a Ba₄Sb₂O(001) (I4/mmm)/AlInP₂(100) (P-4m2) [zincblende (110)] stack was studied in r2SCAN+rVV10 with HSE06 band edges, where its valence band offset E_v(Ba₄Sb₂O) − E_v(AlInP₂) equals 0.87 eV and its conduction band offset E_c(Ba₄Sb₂O) − E_c(AlInP₂) equals -0.36 eV.
TiTaGeC [P-6m2] was studied in DFT-r2SCAN, where its nearest-neighbour Ti–C distance equals 2.13 Å, its nearest-neighbour Ta–C distance equals 2.19 Å, its nearest-neighbour Ti–Ge distance equals 2.72 Å and its nearest-neighbour Ta–Ge distance equals 2.74 Å.